Task: estimate the r2SCAN+rVV10 result for CrHfSe4 (space group C2/m).
Answer: layer net moment 2.42 μB per formula unit, layer thickness between outermost nuclei 3.20 Å, layer spacing in the crystal 6.21 Å and shortest contact between layers 3.74 Å